Computed values

compound; symmetry; system; functional; result
rhombohedral LaYSeS; R3m; hafnium-on-yttrium substitution, 1/7 substitution; DFT-r2SCAN; electronic DOS in a window of about ±0.4 eV centered on the Fermi energy 0.450 states/eV per atom
tetragonal Ti5Pt3; P-4m2; -; DFT-HSE06; electronic DOS in a window of about ±0.4 eV centered on the Fermi energy 0.493 states/eV per atom
L12 MnNi3; -; cadmium-on-manganese substitution, 1/8 substitution; r²SCAN+rVV10; "electronic DOS in a window of about ±0.4 eV centered on the Fermi energy 0.697 states/eV per atom; electron spin polarization in an energy window around E_F -28.73 %; total spin magnetic moment of the cell 39.6 μ_B; maximum local spin moment 3.602 μ_B"